First-principles data

r2SCAN meta-GGA predicts that MoPd9Zn2 (P4/mmm) has an absorption of a small sphere in water (400 to 700 nm) of 11 μm²/μm³ and an absorption of a small sphere in water (700 to 1350 nm) of 2.9 μm²/μm³.
r2SCAN meta-GGA gives Cu2YGe2 (P4/nmm, tetragonal) an absorption of a small sphere in water (400 to 700 nm) of 15 μm²/μm³ and an absorption of a small sphere in water (700 to 1350 nm) of 6.9 μm²/μm³.